DFT results

| Crystal | Symmetry | Case | Theory | Remark | Result |
|---|---|---|---|---|---|
| silver mercury indium telluride Ag3Hg2In3Te8 | P-4, tetragonal | - | HSE06+SOC | - | intrinsic a-axis conductivity normalised by the relaxation time τ at 300 K 8.4e-05 ×10¹⁸ per Ω m s; intrinsic a-axis conductivity normalised by the relaxation time τ at 600 K 0.025 ×10¹⁸ per Ω m s; intrinsic a-axis conductivity normalised by the relaxation time τ at 900 K 0.21 ×10¹⁸ per Ω m s; σ_c/τ (undoped, 300 K) 8.7e-05 ×10¹⁸ per Ω m s; σ_c/τ (undoped, 600 K) 0.025 ×10¹⁸ per Ω m s; σ_c/τ (undoped, 900 K) 0.21 ×10¹⁸ per Ω m s |
| intermetallic Ta3Nb4In | P4/mmm, tetragonal | - | DFT (r2SCAN) | - | worst-axis ρ_0λ 9.28 ×10⁻¹⁶ Ω m² |
| intermetallic TaCr4Al | F-43m, cubic | - | DFT (r2SCAN) | - | PDOS(E_F) of tantalum 5d orbitals per eV per atom of Ta 0.12; PDOS(E_F) of chromium 3d orbitals per eV per atom of Cr 0.52; PDOS(E_F) of aluminum 3p orbitals per eV per atom of Al 0.047 |
| intermetallic FePtCu | Imm2, orthorhombic | spins 120° spiral | AM05 | - | DOS within ~0.4 eV of E_F 0.926 states/eV per atom; maximum atom-resolved spin moment 2.802 μ_B; energy difference E − E(ferromagnetic start) 168.0 meV per Fe atom |
| nickel aluminum titanium oxide NiAl2TiO6 | R3, rhombohedral | - | DFT (r2SCAN) | the magnetic order is undecided | largest atomic magnetic moment 1.63 μ_B; saturation magnetic polarisation J_s 0.25 T; energy of the lowest non-ferromagnetic order relative to the ferromagnetic state 0.0 meV per magnetic atom |
| SrCaPt6Al4 | P6/mmm | on the lattice of SrCaPt6Ga4 | WC | doubtful | DOS within ~0.4 eV of E_F 0.266 states/eV per atom |
| Np2I8Br | P1, triclinic | - | r2SCAN+rVV10 | - | Bader volume averaged over Np sites 21.3 Å^3; Bader volume averaged over I sites 46.4 Å^3; Bader volume averaged over Br sites 33.1 Å^3 |
| titanium cobalt phosphide TiCoP | Pnma, orthorhombic | - | DFT (r2SCAN) | - | absorption cross section per unit volume of a small sphere in water from 400 to 700 nm 12 μm²/μm³; absorption cross section per unit volume of a small sphere in water from 700 to 1350 nm 3.4 μm²/μm³ |